First-principles data

HSE06 gives LiAgSO4 [No. 82] a lowest optical phonon at the zone centre (negative if imaginary) of 85.92 cm⁻¹. HSE06 predicts that NdBrF2 [R-3m] (remark: 4f levels left out) has a theoretical band gap of 6.24 eV. r²SCAN gives SrIn3Al [I4mm] a reflectance (450 nm) of 71 %, a reflectance (550 nm) of 59 %, a reflectance (633 nm) of 59 % and a reflectance (650 nm) of 59 %. LDA gives the Y-Pt-Co compound Y2Pt2Co [No. 71] (at 15 GPa) a density of states within about 0.2 eV of the Fermi level of 0.823 states/eV per atom. r2SCAN+rVV10 predicts that VSnTaS6 (vanadium tin tantalum sulfide) [No. 156] has a volume of 20.1 Å³/atom. r2SCAN with HSE06 band edges predicts that the P_Ga defect in Ga5P3Se3 [No. 25] (site 1a at 0 0 0) (remark: further charges may be stable) has an emission width at 300 K (hole capture at charge -1) of 0.33 eV. r²SCAN gives BaSc2(P2O7)2 [P-1] an electron Frohlich coupling of 11.2, a hole Frohlich coupling of 11.8 and a mean longitudinal polar phonon of 56 meV. r2SCAN+rVV10 gives Y5HfN6 [C2/m] a shear modulus of 142 GPa and a Young's modulus of 342 GPa. HSE06 predicts that the v_P–H_i complex in cubic gallium phosphide (remark: v_P–H_i(-2) can rearrange into a lower defect; v_P–H_i can rearrange into a lower defect) has a transition level above valence band (-1/-2) of 1.68 eV and a transition level below conduction band (-1/-2) of 0.56 eV. vdW-DF3-opt2 predicts that Mg2ZnO3 (magnesium zinc oxide) [No. 164] has a density of 4.68 g/cm³ and an energy above competing phases of 39 meV/atom. r2SCAN+SOC gives hole carriers in CaCu2O4 (calcium copper oxide) [No. 88] (remark: The undoped crystal's own electrons and holes change the coefficient by 10 μV/K or more up to 10¹⁸ per cm³ at 600 K and up to 10¹⁹ at 900 K, and the second set's often at heavier doping and lower temperature too. Those values, of which some even have their sign reversed, hang on the gap, and on giving electrons and holes the same relaxation time. r2SCAN usually makes a gap too narrow; The holes are so heavy that they may hop rather than move in bands, which the calculation assumes) a Seebeck coefficient at 900 K (doping 1e+18 per cm³) of -284 μV/K, a Seebeck coefficient at 900 K (doping 1e+19 per cm³) of 229 μV/K, a Seebeck coefficient at 900 K (doping 1e+20 per cm³) of 469 μV/K and a Seebeck coefficient at 900 K (doping 1e+21 per cm³) of 278 μV/K. r²SCAN gives the V-Co-Ni compound V2CoNi6 [No. 69] a volume of 10.9 Å³/atom. r2SCAN+SOC gives SrCa3Te4 (strontium calcium telluride) [No. 65] a undoped conductivity over relaxation time (a, 900 K) of 0.00024 ×10¹⁸ per Ω m s, a undoped conductivity over relaxation time (b, 900 K) of 0.00024 ×10¹⁸ per Ω m s and a undoped conductivity over relaxation time (c, 900 K) of 0.00023 ×10¹⁸ per Ω m s. HSE06 predicts that a (010)-oriented surface of CsH3P2O6 [No. 2] (terminated by half a plane of H2O2, with Cs (out of CsH) and O beneath, from the bulk band edges) has a surface ionization energy of 6.40 eV. r2SCAN+rVV10 gives GdScS2I2 [No. 25] a formation energy of -1.93 eV/atom. r²SCAN gives the Y-Mg-Ga compound YMg3Ga2 [No. 71] an elastic constant (C11) of 120 GPa, an elastic constant (C12) of 31.0 GPa, an elastic constant (C13) of 25.5 GPa, an elastic constant (C22) of 86.4 GPa, an elastic constant (C23) of 30.4 GPa and an elastic constant (C33) of 111 GPa. r²SCAN predicts that La3AgSn [C2/m] has a net magnetic moment of 0.15 μB/atom. GGA-PBEsol predicts that Fe2Co4Pd [R3m] has a volume of 11.4 Å³/atom. r2SCAN+SOC predicts that tin disulfide [No. 227] has a undoped Seebeck coefficient (900 K) of -463 μV/K. r2SCAN+rVV10 with HSE06 band edges gives I41/amd Sn(101) on I-42d ZnSnAs2(101) (remark: this method failed a lab check: a barrier's change between two metals on one substrate) an electron barrier of 0.465 eV and a hole barrier of 0.178 eV. r2SCAN+D3(BJ) predicts that CdSnO2 (cadmium tin oxide) [No. 25] has a longest distance from O to its first shell of neighbours of 2.268 Å. r²SCAN predicts that Nb4Mo2Sn3C3 [C2/c] has a volume of 15.5 Å³/atom. HSE06 predicts that bixbyite holmium oxide (remark: 4f levels left out) has a theoretical least direct gap of 5.59 eV. As measured, it has a band gap of 5.42 eV. r²SCAN predicts that Sc2CH2 [P-3m1] has a daylight through a 10 nm film of 33 %, a width of hyperbolic range of 0.00 eV and a mean interband ε2 from 800 to 2500 nm of 1.7. HSE06+SOC predicts that BiAsS3 [Pnma] has a undoped Seebeck coefficient with scattering by density of states (900 K) of -663 μV/K. r2SCAN with HSE06's shift predicts that a-Si–Al–Ca–O–N (26 at.% Si, 9.2 at.% Al, 4.8 at.% Ca, 38.4 at.% O and 21.6 at.% N) (remark: a learned potential made the glass) has a theoretical Tauc gap of 5.348 eV and a refractive index at 633 nm of 1.739. r2SCAN+rVV10 predicts that KBaNpS4 (potassium barium neptunium sulfide) [No. 107] has a hole mass (in the ab plane) of 2.9 m_e and a hole mass (along c) of 20 m_e. r²SCAN gives Ta5SnB2 (tantalum tin boride) [No. 140] a states at the Fermi level per eV per atom of its element (Ta 5d) of 0.46, a states at the Fermi level per eV per atom of its element (Sn 5s) of 0.009, a states at the Fermi level per eV per atom of its element (Sn 5p) of 0.051 and a states at the Fermi level per eV per atom of its element (B 2p) of 0.083. r²SCAN predicts that Cs2CeO3 (cesium cerium oxide) [No. 36] has a net magnetic moment of 0.00 μB/atom. HSE06+SOC predicts that MgCd4Te5 (magnesium cadmium telluride) [No. 119] has a undoped Seebeck coefficient (a, 900 K) of -568 μV/K and a undoped Seebeck coefficient (c, 900 K) of -695 μV/K. vdW-DF-cx gives Ta6C3N [R3] a density of 15.03 g/cm³, an energy above competing phases of 52 meV/atom and a states at Fermi level of 0.51 per eV per atom. r²SCAN predicts that La2Cu4AsP3 [No. 115] has a mean Bader basin volume (La) of 20.5 Å³, a mean Bader basin volume (Cu) of 12.8 Å³, a mean Bader basin volume (As) of 19.2 Å³ and a mean Bader basin volume (P) of 20.1 Å³.